We ran the RPA on formation and cohesion (on r2SCAN's orbitals) on Re3ON (space group P-3m1) and found that its ACFDT-RPA formation energy is -0.41 eV/atom and its cohesive energy in the random-phase approximation is 6.58 eV/atom.
We ran r2SCAN+rVV10 with HSE06 band edges on the interface between Au (001) and Y2O3 (110) and found that its barrier height ΦBn is 3.31 eV.
When TaNi2Al5 (space group I4/mmm, No. 139) (at 6 GPa) is calculated with hybrid DFT (HSE06), the computed VBM–CBM gap is 0.00 eV.
When SrZn2F6 (space group C2/m, No. 12) is calculated with DFT (r2SCAN), the conduction-band effective mass along a is 0.54 m_0, the electron effective mass along b is 0.55 m_0 and the effective mass of electrons along the ab-plane normal is 0.59 m_0.
We ran r2SCAN+rVV10 on Ba12P6N (space group R-3) and found that its number of electrons outside the atoms per formula unit is 0.21.
We ran r2SCAN+rVV10 on Rb3Li2CuMg2ZnTeS5 (space group Imm2, No. 44) and found that its energy above the convex hull of competing phases is 36 meV per atom.
When Ta2PdPt (space group Cmmm) is calculated with DFT (r2SCAN), the atomic volume is 16.1 Å³ per atom.
When Sr2CeTa2N6 (space group I4/mmm, No. 139) is calculated with DFT (r2SCAN), the compression modulus is 155 GPa.
We ran DFT (r2SCAN) on La2AgAu (space group Pmc21, No. 26) (remark: metallic, and in good metals electrons carry most of the heat) and found that its Pugh's ductility index (B/G) is 3.69, its longitudinal wave velocity is 3.13 km/s, its sound velocity vT (shear mode) is 1.40 km/s, its mean sound velocity vm is 1.58 km/s, its ΘD is 155 K and its lower limit of lattice thermal conductivity is 0.36 W/m-K.
We ran hybrid DFT (HSE06) on BaAg2GeSSe3 (space group P1) (+2% uniaxial strain along [100], other dimensions held) and found that its lowest zone-center optical phonon frequency (negative if imaginary) is 31.95 cm-1.
We ran r2SCAN+U on Ba2TaMoO6 (space group Fm-3m, No. 225) and found that its magnitude of the Mo spin magnetic moment with spin-orbit coupling is 1.68 Bohr magnetons.
We ran r2SCAN+rVV10 on C3H9AlCl3P (space group P21/m, No. 11) and found that its average Bader charge of Al is 2.40 e, its average Bader charge of C is -0.72 e, its average Bader charge of P is 1.53 e, its average Bader charge of H is 0.08 e and its average Bader charge of Cl is -0.83 e.
When BaAs2B2O7 (space group R32, No. 155) is calculated with DFT-PBEsol, the lowest zone-center optical phonon frequency (negative if imaginary) is 76.00 cm-1, the direction-averaged optical dielectric constant is 3.688, the static refractive index n(0) averaged over directions is 1.920 and the birefringence Δn (ne − no) is -0.136.
We ran DFT (r2SCAN) on YPt2In (space group P63/mmc, No. 194) and found that its resistivity × MFP, worst axis is 16.8 ×10⁻¹⁶ Ω m².
When La2Au3Ga4Sn (space group P-4m2, No. 115) is calculated with DFT (r2SCAN), the La 5d orbital occupancy per atom is 2.1, the mean energy of the filled lanthanum 5d states measured from the Fermi level is -2.49 eV, the La 4f orbital occupancy per atom is 0.2, the mean energy of the filled lanthanum 4f states measured from the Fermi level is -1.80 eV, the Au 5d orbital occupancy per atom is 9.5 and the mean energy of the filled gold 5d states measured from the Fermi level is -5.30 eV.
We ran r2SCAN+rVV10 on Rb8HBr3Cl4 (space group R-3m, No. 166) and found that its atomic volume is 36.4 Å³ per atom.
When Mg2Pd3Ag (space group Cmmm, No. 65) is calculated with DFT (r2SCAN), the unscreened plasma frequency is 6.10 eV, the √⟨v_F²⟩ is 9.75 ×10⁵ m/s, the ρλ is 13.8 ×10⁻¹⁶ Ω m², the smallest intraband plasma frequency is 5.63 eV, the largest principal value of ωp is 6.83 eV and the product of resistivity and electron mean free path along the most favourable axis is 11.5 ×10⁻¹⁶ Ω m².
When Mg4Zn4S5Se3 (space group P3m1, No. 156) is calculated with DFT (r2SCAN), the harmonic mean of the directional hole effective masses is 0.504 m_0.
We ran DFT (r2SCAN) on CsOCN (space group Ima2, No. 46) and found that its E_hull is 13 meV per atom, its cohesive energy of the solid is 5.07 eV/atom and its crystal density is 3.40 g cm⁻³.
When Ti3NbIn (space group Cmcm, No. 63) is calculated with DFT (r2SCAN), the Ti 3d orbital occupancy per atom is 2.9, the mean energy of the filled titanium 3d states measured from the Fermi level is -1.28 eV, the Nb 4d orbital occupancy per atom is 4.5, the mean energy of the filled niobium 4d states measured from the Fermi level is -1.58 eV, the In 5s orbital occupancy per atom is 1.2 and the mean energy of the filled indium 5s states measured from the Fermi level is -6.21 eV.
We ran DFT (r2SCAN) on Pd2CuGa (space group P4/mmm, No. 123) (+0.8% biaxial strain in the (001) plane) (remark: without LO-TO splitting) and found that its highest phonon wavenumber at q = 0 (without LO–TO splitting) is 222 cm-1.
When the (0001) surface plane of BaMgAu2Zn2 (space group P-3m1, No. 164) (terminated by half a plane of Ba, with AuZn beneath) is calculated with DFT (r2SCAN), the directionally averaged tensile surface stress is 0.2 N/m.
We ran DFT (r2SCAN) on Ti5O8 (space group C2/m) and found that its largest atom-resolved magnetic moment is 0.34 Bohr magnetons, its magnetization is 0.00 T, its magnitude of the spin polarisation of the Fermi-level density of states is 0.00 % and its lowest energy among non-FM spin configurations, referenced to FM is -7 meV per magnetic atom.
When TlLaSe2 (space group R-3m, No. 166) is calculated with DFT (r2SCAN), the r2SCAN-calculated ε_inf is 6.91.